Simulation summary

Formula & System & Method & Remark & U_eff = E(q+1) + E(q−1) − 2E(q) at q = -3 [eV] \\
\hline
amorphous O$_{66.67}$Zr$_{33.33}$ & vacancy on the Zr site, mean over sites & HSE06 & this method failed its lab check; a learned potential made the glass & -0.59 \\